crystal, space group, functional, result
ScNiSb2, P4/nmm, r²SCAN, energy above the hull (EAH) 159 meV per atom; cohesive energy of the solid 4.02 eV per atom; D(EF) 0.59 per eV per atom; bare Sommerfeld coefficient 5.56 mJ/(mol K²); mass density 7.08 g/cm3; DFT+SOC formation energy -0.579 eV per atom
Li3Mn2PuS6, C2/m, r²SCAN, energy above the hull (EAH) 19 meV per atom; cohesive energy of the solid 4.08 eV per atom; D(EF) 0.31 per eV per atom; bare Sommerfeld coefficient 8.8 mJ/(mol K²); mass density 4.36 g/cm3; DFT+SOC formation energy -1.400 eV per atom
Pt13Ag3, Amm2, r²SCAN, energy above the hull (EAH) 42 meV per atom; cohesive energy of the solid 5.14 eV per atom; D(EF) 1.26 per eV per atom; bare Sommerfeld coefficient 47.7 mJ/(mol K²); mass density 19.07 g/cm3; DFT+SOC formation energy 0.017 eV per atom
RbAuBr5, C2/c, r²SCAN+rVV10, energy above the hull (EAH) 88 meV per atom; cohesive energy of the solid 2.37 eV per atom; D(EF) 0.17 per eV per atom; bare Sommerfeld coefficient 2.73 mJ/(mol K²); mass density 4.98 g/cm3; DFT+SOC formation energy -0.653 eV per atom
ErNiBC, P4/nmm, r²SCAN, energy above the hull (EAH) 0.0 meV per atom; D(EF) 0.16 per eV per atom; bare Sommerfeld coefficient 1.52 mJ/(mol K²); mass density 8.82 g/cm3
Y6Bi2Sb3Te, C2/m, r²SCAN+rVV10, energy above the hull (EAH) 3 meV per atom; cohesive energy of the solid 4.88 eV per atom; D(EF) 0.19 per eV per atom; bare Sommerfeld coefficient 5.4 mJ/(mol K²); mass density 6.66 g/cm3; DFT+SOC formation energy -1.366 eV per atom
SrCu12, I4/mmm, r²SCAN, energy above the hull (EAH) 38 meV per atom; cohesive energy of the solid 3.73 eV per atom; D(EF) 0.30 per eV per atom; bare Sommerfeld coefficient 9.2 mJ/(mol K²); mass density 8.09 g/cm3
Tl3WI2Cl6, P-1, r²SCAN+U+rVV10, energy above the hull (EAH) 122 meV per atom; D(EF) 0.03 per eV per atom; bare Sommerfeld coefficient 1.0 mJ/(mol K²); mass density 5.53 g/cm3
Y3Zn9Si2, Immm, r²SCAN, energy above the hull (EAH) 105 meV per atom; cohesive energy of the solid 2.88 eV per atom; D(EF) 0.31 per eV per atom; bare Sommerfeld coefficient 10.2 mJ/(mol K²); mass density 6.24 g/cm3
SrLaMg2, P4/mmm, r²SCAN, energy above the hull (EAH) 35 meV per atom; cohesive energy of the solid 2.36 eV per atom; D(EF) 0.79 per eV per atom; bare Sommerfeld coefficient 7.44 mJ/(mol K²); mass density 3.33 g/cm3
LaScPd2Sn2, P-3m1, r²SCAN, energy above the hull (EAH) 0.0 meV per atom; cohesive energy of the solid 4.74 eV per atom; D(EF) 0.35 per eV per atom; bare Sommerfeld coefficient 4.98 mJ/(mol K²); mass density 7.75 g/cm3; DFT+SOC formation energy -0.959 eV per atom
ScBi, P63/mmc, r²SCAN+rVV10, energy above the hull (EAH) 0.0 meV per atom; cohesive energy of the solid 4.24 eV per atom; D(EF) 0.20 per eV per atom; bare Sommerfeld coefficient 0.94 mJ/(mol K²); mass density 7.73 g/cm3; DFT+SOC formation energy -0.844 eV per atom
Ti6CoCu, I4/mmm, r²SCAN, energy above the hull (EAH) 53 meV per atom; cohesive energy of the solid 4.68 eV per atom; D(EF) 0.75 per eV per atom; bare Sommerfeld coefficient 14.16 mJ/(mol K²); mass density 5.50 g/cm3
ScMgNiPt, F-43m, r²SCAN, energy above the hull (EAH) 47 meV per atom; cohesive energy of the solid 4.76 eV per atom; D(EF) 0.61 per eV per atom; bare Sommerfeld coefficient 5.72 mJ/(mol K²); mass density 8.54 g/cm3; DFT+SOC formation energy -0.734 eV per atom
RhSnAs, P21/c, r²SCAN, energy above the hull (EAH) 74 meV per atom; cohesive energy of the solid 4.27 eV per atom; D(EF) 0.42 per eV per atom; bare Sommerfeld coefficient 2.97 mJ/(mol K²); mass density 8.20 g/cm3; DFT+SOC formation energy -0.411 eV per atom
Rb2TlNi3F12, R-3m, r²SCAN+U, energy above the hull (EAH) 21 meV per atom; D(EF) 0.02 per eV per atom; bare Sommerfeld coefficient 0.9 mJ/(mol K²); mass density 4.69 g/cm3; DFT+SOC formation energy -2.344 eV per atom
Sc2Pd8Au, C2/m, r²SCAN, energy above the hull (EAH) 87 meV per atom; cohesive energy of the solid 4.61 eV per atom; D(EF) 0.36 per eV per atom; bare Sommerfeld coefficient 9.2 mJ/(mol K²); mass density 10.79 g/cm3; DFT+SOC formation energy -0.582 eV per atom
CaCm(PO4)2, P-1, r²SCAN, energy above the hull (EAH) 80 meV per atom; cohesive energy of the solid 5.82 eV per atom; D(EF) 0.41 per eV per atom; bare Sommerfeld coefficient 1.17 ×10⁻⁴ k_B/K per atom; mass density 5.57 g/cm3; total magnetic moment 6 μB per formula unit
SrCa2Cu2Si2, R-3m, r²SCAN, energy above the hull (EAH) 45 meV per atom; cohesive energy of the solid 3.68 eV per atom; D(EF) 0.32 per eV per atom; bare Sommerfeld coefficient 5.25 mJ/(mol K²); mass density 3.59 g/cm3
Zr3TaCo8, R3m, r²SCAN, energy above the hull (EAH) 66 meV per atom; cohesive energy of the solid 5.40 eV per atom; D(EF) 0.73 per eV per atom; bare Sommerfeld coefficient 20.6 mJ/(mol K²); mass density 9.38 g/cm3; DFT+SOC formation energy -0.166 eV per atom
La2CoCu, P21/m, r²SCAN, energy above the hull (EAH) 104 meV per atom; cohesive energy of the solid 4.13 eV per atom; D(EF) 0.68 per eV per atom; bare Sommerfeld coefficient 6.44 mJ/(mol K²); mass density 7.01 g/cm3
YSc5Rh6, Cmmm, r²SCAN, energy above the hull (EAH) 21 meV per atom; cohesive energy of the solid 5.76 eV per atom; D(EF) 0.30 per eV per atom; bare Sommerfeld coefficient 8.5 mJ/(mol K²); mass density 7.53 g/cm3
VFePt14, P4/mmm, r²SCAN, energy above the hull (EAH) 25 meV per atom; cohesive energy of the solid 5.78 eV per atom; D(EF) 1.06 per eV per atom; bare Sommerfeld coefficient 39.8 mJ/(mol K²); mass density 19.66 g/cm3; DFT+SOC formation energy -0.213 eV per atom
Sc4ZrCu5, P4/mmm, r²SCAN, energy above the hull (EAH) 13 meV per atom; cohesive energy of the solid 4.36 eV per atom; D(EF) 0.64 per eV per atom; bare Sommerfeld coefficient 15.2 mJ/(mol K²); mass density 5.75 g/cm3